Computed values

r2SCAN+rVV10 predicts that La<sub>4</sub>P<sub>2</sub>TeSe (P2/m) has a states at Fermi level with spin-orbit coupling of 0.41 per eV per atom.
DFT-r2SCAN predicts that Pt<sub>3</sub>Rh<sub>2</sub>Ru<sub>4</sub> (C2/m) has a states at Fermi level with spin-orbit coupling of 0.95 per eV per atom and a cohesive energy with spin-orbit coupling of 5.61 eV/atom.
DFT-r2SCAN gives V<sub>2</sub>CSb (P6<sub>3</sub>/mmc) a states at Fermi level with spin-orbit coupling of 0.44 per eV per atom.
DFT-r2SCAN predicts that AuCaSi (C2/m) has a states at Fermi level with spin-orbit coupling of 0.36 per eV per atom.
DFT-r2SCAN predicts that Ni<sub>2</sub>HfAs (P6<sub>3</sub>/mmc) has a states at Fermi level with spin-orbit coupling of 0.68 per eV per atom.
DFT-r2SCAN gives Ba2Sr6PdAu (Fm-3m) a states at Fermi level with spin-orbit coupling of 0.70 per eV per atom.
DFT-r2SCAN predicts that IrMnSrSi<sub>2</sub> (I-4m2) has a states at Fermi level with spin-orbit coupling of 0.37 per eV per atom.
DFT-r2SCAN gives Pb<sub>3</sub>Zr<sub>5</sub>Te (P6<sub>3</sub>/mcm) a states at Fermi level with spin-orbit coupling of 0.30 per eV per atom.
r2SCAN+rVV10 gives La2In3Bi3 (Pmmm) a states at Fermi level with spin-orbit coupling of 0.46 per eV per atom.
DFT-r2SCAN gives D019 Ir<sub>3</sub>Mo a states at Fermi level with spin-orbit coupling of 0.53 per eV per atom.
DFT-r2SCAN predicts that Ti4Ta2Nb2Mo (P-1) has a states at Fermi level with spin-orbit coupling of 1.27 per eV per atom.
DFT-r2SCAN predicts that Ir<sub>2</sub>EuB<sub>2</sub> (Fddd) has a states at Fermi level with spin-orbit coupling of 0.61 per eV per atom.